DFT results

crystal	case	theory	remark	electron Schottky barrier height shift, doped minus undoped [eV]
Sb_Si substitutional impurity at the Er₃Si₅(0001)∥Si(111) interface	sheet concentration of 1.3×10¹⁴ atoms/cm²	HSE	a coarse k-mesh; a lone dopant may differ; an idealized interface; the same calculation in r2SCAN failed its lab check	-0.07
Bi_Si substitutional impurity at the NiSi(001)∥Si(001) interface	sheet concentration of 0.56×10¹⁴ atoms/cm²	r²SCAN	an idealized interface; this method failed its lab check	-0.05